{"compound": "Ba2Zn3Sn5", "space_group": "Ibam", "method": "r2SCAN", "E_f [eV per atom]": -0.4}
{"compound": "MgTe0.1875Se0.8125–In0.9375Al0.0625As0.9375P0.0625 heterointerface on ZnSe0.3125Te0.6875(110)", "method": "HSE06 + SOC", "remark": "this method failed a lab check: barrier for electrons", "electron barrier from the first layer into the second layer [eV]": -1.124}
{"compound": "film of hexagonal GaN(11-20) on rhombohedral Ga2O3(01-12)", "method": "r2SCAN+rVV10", "W_sep [J m-2]": 3.05, "shortest interfacial contact distance [Å]": 1.91, "interface dipole potential step ΔV [eV]": -0.0561}
{"compound": "monoclinic RuRhSb6", "space_group": "No. 12", "method": "r2SCAN+rVV10", "atomic volume [Å^3/atom]": 25}
{"compound": "tetragonal Ta2CrCu", "space_group": "No. 123", "method": "OFR2", "atomic volume [Å^3/atom]": 15}
{"compound": "rhombohedral Co4Ga3Sn", "space_group": "No. 166", "method": "r2SCAN", "main component V_zz of the EFG tensor at Sn [×10²¹ V/m²]": 1.07, "EFG asymmetry (Sn)": 0.00}
{"compound": "hexagonal Hf9W4Ni", "space_group": "No. 194", "method": "r2SCAN", "shear modulus of elasticity [GPa]": 61.7, "Young's modulus [GPa]": 163, "Poisson's ratio": 0.32, "volumetric mass density [g cm⁻³]": 14.5, "inverse volume compressibility [GPa]": 154, "universal elastic anisotropy index": 0.01}
{"compound": "hexagonal HoRh6Ge4", "space_group": "No. 187", "method": "r2SCAN", "remark": "metallic, and in good metals electrons carry most of the heat", "Pugh's ratio B/G": 2.42, "speed of sound (longitudinal) [km/s]": 5.40, "speed of sound (transverse waves) [km/s]": 2.79, "mean sound velocity v_m [km/s]": 3.12, "Θ_D [K]": 374, "κ_L,min [W/(m·K)]": 0.99}
{"compound": "hexagonal Fe3GaGe2(0001) surface", "space_group": "No. 191", "system": "a half layer of Ge termination above Fe3Ga", "method": "r2SCAN", "E_vac − E_F [eV]": 5.1}
{"compound": "cubic KFeO3", "space_group": "No. 221", "method": "CHGNet 0.3.0 (machine-learned potential)", "G_VRH [GPa]": 57.51, "Hill-averaged Young's modulus [GPa]": 148.5, "single-crystal elastic constant C11 [GPa]": 205.1, "single-crystal elastic constant C12 [GPa]": 74.84, "single-crystal elastic constant C44 [GPa]": 52.94, "highest zone-center phonon frequency of the computed cell [cm⁻¹]": 431.7}
{"compound": "tetragonal MgMnVF6", "space_group": "No. 102", "method": "r2SCAN+U", "compression modulus [GPa]": 102}
{"compound": "P63/mmc Lu(10-11) on Fm-3m BaSe(100)", "method": "r2SCAN+rVV10", "remark": "this method failed a lab check: work of separation", "W_sep [J m-2]": 0.91}
{"compound": "orthorhombic HfNbC", "space_group": "No. 31", "system": "interstitial Mg atom (Mg_i)", "method": "r2SCAN", "E_bind (single Mg interstitial) [eV]": -4.36, "voltage on addition of one Mg atom [V]": -2.18, "ΔV_rel(Mg_i) [Å³]": 12.7, "change in the cell's net magnetic moment due to a single magnesium interstitial [Bohr magnetons]": 0.00}
{"compound": "Mn2GaC MAX phase", "space_group": "No. 194", "method": "r2SCAN + SOC", "magnetocrystalline anisotropy constant [MJ/m³]": -0.45, "magnetocrystalline anisotropy energy [meV per magnetic atom]": -0.064}
{"compound": "triclinic C14H11LiO4", "space_group": "No. 2", "method": "r2SCAN+rVV10 shifted to the HSE06 gap", "refractive index extrapolated to infinite wavelength": 1.76, "optical dielectric constant": 3.09, "n(589 nm)": 1.81, "long-wavelength birefringence": 0.433, "birefringence at 589 nm": 0.490, "Abbe number (ν_d)": 21}
{"compound": "melt-quenched amorphous As48Se46Ge6", "method": "r2SCAN+D3", "remark": "a learned potential made the glass", "formation energy E_f [eV per atom]": -0.0194}
{"compound": "CdGeAsP", "space_group": "I212121", "method": "r2SCAN", "highest zone-center phonon frequency of the computed cell [cm⁻¹]": 354.9, "E_mix (ref. CdGeP2 and CdGeAs2, both I-42d) [meV atom⁻¹]": 5.783}
{"compound": "tetragonal Y2NiCu3Ga4", "space_group": "No. 115", "method": "r2SCAN", "superconducting Tc (mu* = 0.10) [K]": 1.2, "superconducting Tc (mu* = 0.16) [K]": 0.31}
{"compound": "monoclinic Pb2ScInBr8", "space_group": "No. 10", "method": "r2SCAN+rVV10", "distance to the convex hull [meV atom⁻¹]": 73, "cohesive energy per atom [eV per atom]": 3.31, "volumetric mass density [g cm⁻³]": 4.89, "formation energy per atom including spin-orbit coupling [eV per atom]": -1.185}
{"compound": "cubic SrPbGe2O6", "space_group": "No. 225", "method": "rVV10", "atomic volume [Å^3/atom]": 12}
{"compound": "K4YPu3O12", "space_group": "I4/mmm", "method": "r2SCAN", "E_f [eV per atom]": -2.8}
{"compound": "V(CO3)2", "space_group": "P21/c", "system": "at 300 K", "method": "r2SCAN+U", "a-axis lattice thermal conductivity [W/(m·K)]": 4.9, "lattice thermal conductivity κ_l in the b direction [W/(m·K)]": 1.8, "κ_L,c [W/(m·K)]": 4.0}
{"compound": "orthorhombic In5As3Se3", "space_group": "No. 25", "method": "r2SCAN+rVV10 and r2SCAN", "vibrational frequency with the highest IR intensity [cm⁻¹]": 223, "maximum IR mode intensity [km/mol]": 438, "IR intensity summed over all modes [km/mol]": 2138, "highest polar longitudinal optical phonon frequency [cm⁻¹]": 248}
{"compound": "trigonal Ca2VO3", "space_group": "No. 164", "system": "at 600 K", "method": "r2SCAN+U", "median free path ℓ of the phonons that carry heat [nm]": 12, "median velocity of the phonons responsible for heat conduction [km/s]": 4.1, "median phonon lifetime (heat-carrying modes) [ps]": 3.0}
{"compound": "orthorhombic TiMoNi6", "space_group": "No. 25", "method": "r2SCAN", "DOS(E_F) [per eV per atom]": 0.76}
{"compound": "rhombohedral PtGaO2(10-11) surface", "space_group": "No. 166", "system": "Pt termination above O", "method": "r2SCAN", "E_vac − E_F [eV]": 5.7}
{"compound": "Nb2Se/Ge(111) metal-semiconductor junction", "method": "r2SCAN with HSE06 band edges", "remark": "this method failed its lab check", "n-type barrier height [eV]": 0.71, "p-type barrier height [eV]": -0.06}
{"compound": "GaAs–Al0.125Ga0.875P0.75Sb0.25 heterointerface on GaAs(001)", "method": "HSE06 + SOC", "hole barrier from the first layer into the second layer [eV]": -0.026, "calculated band gap E_g of the first layer [eV]": 1.304, "calculated band gap E_g of the second layer [eV]": 1.495}
{"compound": "Y5Mg4Zn", "space_group": "P4/mmm", "method": "r2SCAN", "orbital-resolved DOS at E_F for Y 4d (eV⁻¹ per Y atom)": 1.28, "orbital-resolved DOS at E_F for Zn 3d (eV⁻¹ per Zn atom)": 0.023}
{"compound": "orthorhombic FeRhNi4", "space_group": "No. 38", "system": "-1% biaxial strain in the (001) plane", "method": "PBEsol", "density of electronic states g(E) within roughly 0.2 eV on either side of the Fermi level [states/eV per atom]": 1.000, "electron spin polarization in an energy window around E_F [%]": -50.64, "maximum local spin moment [Bohr magnetons]": 2.777, "strain-induced change in total energy [meV atom⁻¹]": 2.957, "average in-plane stress (σ_xx + σ_yy)/2 (tensile > 0) [GPa]": -4.057}
{"compound": "rhombohedral Ag6Ga3Al2", "space_group": "No. 166", "method": "r2SCAN", "DOS(E_F) [per eV per atom]": 0.32}
{"compound": "trigonal BaCa2P2", "space_group": "No. 164", "system": "CB electrons", "method": "HSE06 + SOC", "thermoelectric power (TEP) at 300 K with doping of 1e+18 per cubic centimetre [μV K⁻¹]": -528, "thermoelectric power (TEP) at 300 K with doping of 1e+19 per cubic centimetre [μV K⁻¹]": -332, "thermoelectric power (TEP) at 300 K with doping of 1e+20 per cubic centimetre [μV K⁻¹]": -150, "thermoelectric power (TEP) at 300 K with doping of 1e+21 per cubic centimetre [μV K⁻¹]": -40}